First-principles data

* orthorhombic intermetallic BaCaSn (Pnma): HSE06 with spin–orbit coupling undoped carriers of each sign (300 K) 2.8e+14 per cm³, undoped carriers of each sign (600 K) 2.2e+17 per cm³, undoped carriers of each sign (900 K) 3.1e+18 per cm³
* monoclinic AgAuTeSe3 (P21/m): HSE06 with spin–orbit coupling undoped carriers of each sign (300 K) 3.2e+16 per cm³, undoped carriers of each sign (600 K) 1.5e+18 per cm³, undoped carriers of each sign (900 K) 8e+18 per cm³
* tetragonal barium magnesium silicide BaMgSi (P4/nmm): HSE06 with spin–orbit coupling undoped carriers of each sign (300 K) 1.5e+20 per cm³, undoped carriers of each sign (600 K) 1.6e+20 per cm³, undoped carriers of each sign (900 K) 1.9e+20 per cm³
* CdIn4P4S (R3m): HSE06 with spin–orbit coupling undoped carriers of each sign (900 K) 6e+15 per cm³
* cubic rubidium hexaiodoplatinate(IV) (Rb2PtI6) (Fm-3m): r²SCAN with spin–orbit coupling (remark: The undoped crystal's own electrons and holes change the coefficient by 10 μV/K or more up to 10¹⁹ per cm³ at 600 K and up to 10²⁰ at 900 K, and the second set's often at heavier doping and lower temperature too. Those values, of which some even have their sign reversed, hang on the gap, and on giving electrons and holes the same relaxation time. r2SCAN usually makes a gap too narrow. HSE06 gives these bands a gap of 0.91 eV) undoped carriers of each sign (300 K) 1.4e+16 per cm³, undoped carriers of each sign (600 K) 2.1e+18 per cm³, undoped carriers of each sign (900 K) 1.5e+19 per cm³
* rhombohedral ordered CdSe0.25S0.75 (R3m): r²SCAN with spin–orbit coupling undoped carriers of each sign (600 K) 3.6e+14 per cm³, undoped carriers of each sign (900 K) 2.6e+16 per cm³
* monoclinic As2Se2S (C2/m): r²SCAN with spin–orbit coupling (remark: The undoped crystal's own electrons and holes change the coefficient by 10 μV/K or more up to 10¹⁹ per cm³ at 900 K, and the second set's often at heavier doping and lower temperature too. Those values hang on the gap, and on giving electrons and holes the same relaxation time. r2SCAN usually makes a gap too narrow. HSE06 gives these bands a gap of 1.18 eV) undoped carriers of each sign (600 K) 1.3e+16 per cm³, undoped carriers of each sign (900 K) 5.1e+17 per cm³
* beta-strontium disilicide (I41/amd): HSE06 with spin–orbit coupling undoped carriers of each sign (300 K) 1.7e+21 per cm³, undoped carriers of each sign (600 K) 1.8e+21 per cm³, undoped carriers of each sign (900 K) 1.8e+21 per cm³
* Hg2SnSiP4 (I-4): HSE06 with spin–orbit coupling undoped carriers of each sign (900 K) 1.6e+16 per cm³
* Sr3GaN3 (P63/m): HSE06 with spin–orbit coupling undoped carriers of each sign (900 K) 1.7e+16 per cm³
* monoclinic ZnSnSbP (Cc): HSE06 with spin–orbit coupling undoped carriers of each sign (600 K) 1.9e+15 per cm³, undoped carriers of each sign (900 K) 1e+17 per cm³
* half-Heusler HoPdBi: r²SCAN with spin–orbit coupling (remark: The undoped crystal's own electrons and holes change the coefficient by 10 μV/K or more up to 10¹⁹ per cm³ at 300 K, up to 10²⁰ at 600 K and up to 10²⁰ at 900 K, and the second set's often at heavier doping and lower temperature too. Those values, of which some even have their sign reversed, hang on the gap, and on giving electrons and holes the same relaxation time. In the DFT code and without spin-orbit coupling, HSE06 gives these bands a gap of 0.15 eV) undoped carriers of each sign (300 K) 5.3e+18 per cm³, undoped carriers of each sign (600 K) 2.6e+19 per cm³, undoped carriers of each sign (900 K) 5.9e+19 per cm³
* rhombohedral calcium palladium germanide Ca2Pd3Ge (R-3m): r²SCAN with spin–orbit coupling (remark: The undoped crystal's own electrons and holes change the coefficient by 10 μV/K or more up to 10²¹ per cm³ at 300 K, up to 10²¹ at 600 K and up to 10²¹ at 900 K, and the second set's often at heavier doping and lower temperature too. Those values, of which some even have their sign reversed, hang on the overlap, and on giving electrons and holes the same relaxation time) undoped carriers of each sign (300 K) 1.7e+21 per cm³, undoped carriers of each sign (600 K) 1.8e+21 per cm³, undoped carriers of each sign (900 K) 2e+21 per cm³
* tetragonal ordered Mg0.25Hg0.5Cd0.25Se (I-42m): HSE06 with spin–orbit coupling undoped carriers of each sign (600 K) 6.1e+14 per cm³, undoped carriers of each sign (900 K) 3.6e+16 per cm³
* tetragonal Ag3AsSe4 (I-42m): r²SCAN with spin–orbit coupling (remark: The undoped crystal's own electrons and holes change the coefficient by 10 μV/K or more up to 10¹⁹ per cm³ at 300 K, up to 10²⁰ at 600 K and up to 10²⁰ at 900 K, and the second set's often at heavier doping and lower temperature too. Those values, of which some even have their sign reversed, hang on the gap, and on giving electrons and holes the same relaxation time. r2SCAN usually makes a gap too narrow. HSE06 gives these bands a gap of 0.56 eV) undoped carriers of each sign (300 K) 9.2e+17 per cm³, undoped carriers of each sign (600 K) 6.5e+18 per cm³, undoped carriers of each sign (900 K) 2.9e+19 per cm³
* trigonal La2GeI2 (P-3m1): r²SCAN with spin–orbit coupling (remark: The undoped crystal's own electrons and holes change the coefficient by 10 μV/K or more up to 10¹⁹ per cm³ at 600 K and up to 10²⁰ at 900 K, and the second set's often at heavier doping and lower temperature too. Those values, of which some even have their sign reversed, hang on the gap, and on giving electrons and holes the same relaxation time. r2SCAN usually makes a gap too narrow. HSE06 gives these bands a gap of 0.55 eV) undoped carriers of each sign (300 K) 4.1e+15 per cm³, undoped carriers of each sign (600 K) 1.9e+18 per cm³, undoped carriers of each sign (900 K) 1.9e+19 per cm³
* tetragonal strontium calcium bismuth oxide Sr2Ca2Bi2O (I4/mmm): r²SCAN with spin–orbit coupling (remark: The undoped crystal's own electrons and holes change the coefficient by 10 μV/K or more up to 10¹⁸ per cm³ at 900 K, and the second set's often at heavier doping and lower temperature too. Those values hang on the gap, and on giving electrons and holes the same relaxation time. r2SCAN usually makes a gap too narrow. HSE06 gives these bands a gap of 0.75 eV) undoped carriers of each sign (300 K) 3.5e+13 per cm³, undoped carriers of each sign (600 K) 4.2e+16 per cm³, undoped carriers of each sign (900 K) 6.3e+17 per cm³
* monoclinic lanthanum diarsenide (LaAs2) (P21/c): r²SCAN with spin–orbit coupling (remark: The undoped crystal's own electrons and holes change the coefficient by 10 μV/K or more up to 10¹⁸ per cm³ at 300 K, up to 10¹⁹ at 600 K and up to 10²⁰ at 900 K, and the second set's often at heavier doping and lower temperature too. Those values, of which some even have their sign reversed, hang on the gap, and on giving electrons and holes the same relaxation time. r2SCAN usually makes a gap too narrow. HSE06 gives these bands a gap of 0.37 eV) undoped carriers of each sign (300 K) 8.2e+16 per cm³, undoped carriers of each sign (600 K) 4.1e+18 per cm³, undoped carriers of each sign (900 K) 2.1e+19 per cm³
* hexagonal caesium platinide (Cs2Pt) (P63/mmc): r²SCAN with spin–orbit coupling (remark: The undoped crystal's own electrons and holes change the coefficient by 10 μV/K or more up to 10¹⁸ per cm³ at 900 K, and the second set's often at heavier doping and lower temperature too. Those values hang on the gap, and on giving electrons and holes the same relaxation time. HSE06 gives these bands a gap of 2.17 eV; The holes are so heavy that they may hop rather than move in bands, which the calculation assumes) undoped carriers of each sign (900 K) 9.4e+16 per cm³
* TeSe (P1): r²SCAN with spin–orbit coupling (remark: The undoped crystal's own electrons and holes change the coefficient by 10 μV/K or more up to 10¹⁸ per cm³ at 600 K and up to 10¹⁹ at 900 K, and the second set's often at heavier doping and lower temperature too. Those values hang on the gap, and on giving electrons and holes the same relaxation time. r2SCAN usually makes a gap too narrow. HSE06 gives these bands a gap of 0.86 eV) undoped carriers of each sign (300 K) 1.8e+14 per cm³, undoped carriers of each sign (600 K) 1.5e+17 per cm³, undoped carriers of each sign (900 K) 2.4e+18 per cm³
* tetragonal tantalum cobalt arsenide Ta4Co5As5 (I-4): r²SCAN with spin–orbit coupling (remark: The undoped crystal's own electrons and holes change the coefficient by 10 μV/K or more up to 10¹⁹ per cm³ at 900 K, and the second set's often at heavier doping and lower temperature too. Those values, of which some even have their sign reversed, hang on the gap, and on giving electrons and holes the same relaxation time. r2SCAN usually makes a gap too narrow. HSE06 gives these bands a gap of 1.81 eV; The holes are so heavy that they may hop rather than move in bands, which the calculation assumes) undoped carriers of each sign (900 K) 5.6e+17 per cm³
* orthorhombic ordered Ba0.5Sr1.5Sn (Pmc21): HSE06 with spin–orbit coupling undoped carriers of each sign (300 K) 2.3e+14 per cm³, undoped carriers of each sign (600 K) 1.7e+17 per cm³, undoped carriers of each sign (900 K) 2.5e+18 per cm³
* hexagonal rhodium monoboride: r²SCAN with spin–orbit coupling (remark: The undoped crystal's own electrons and holes change the coefficient by 10 μV/K or more up to 10²¹ per cm³ at 300 K, up to 10²¹ at 600 K and up to 10²¹ at 900 K, and the second set's often at heavier doping and lower temperature too. Those values hang on the overlap, and on giving electrons and holes the same relaxation time. r2SCAN can close a real gap. HSE06 gives these bands no gap) undoped carriers of each sign (300 K) 3e+21 per cm³, undoped carriers of each sign (600 K) 3e+21 per cm³, undoped carriers of each sign (900 K) 3.1e+21 per cm³
* orthorhombic AuTe2Cl (Cmcm): r²SCAN with spin–orbit coupling (remark: The undoped crystal's own electrons and holes change the coefficient by 10 μV/K or more up to 10²⁰ per cm³ at 300 K, up to 10²⁰ at 600 K and up to 10²⁰ at 900 K, and the second set's often at heavier doping and lower temperature too. Those values, of which some even have their sign reversed, hang on the overlap, and on giving electrons and holes the same relaxation time. r2SCAN can close a real gap. HSE06 gives these bands no gap) undoped carriers of each sign (300 K) 9.5e+19 per cm³, undoped carriers of each sign (600 K) 1.2e+20 per cm³, undoped carriers of each sign (900 K) 1.7e+20 per cm³